formula  symmetry  case  method  result  experiment
AlBiSe  Pnma  -  LAK  threshold energy for strong absorption (10 per micrometer) 2.215 eV; reflectance at 589 nm 32.92 %; refractive index n (λ = 193 nm) 1.398; k (193 nm) 1.897  -
chalcopyrite AlCuS2  -  -2% (110) biaxial strain  PBEsol  threshold energy for strong absorption (10 per micrometer) 2.987 eV; reflectance at 589 nm 25.03 %; refractive index n (λ = 589 nm) 3.001; k (589 nm) 0.070; refractive index n (λ = 193 nm) 3.042; k (193 nm) 1.557  unstrained AlCuS2 (chalcopyrite, I-42d): refractive index = 2.4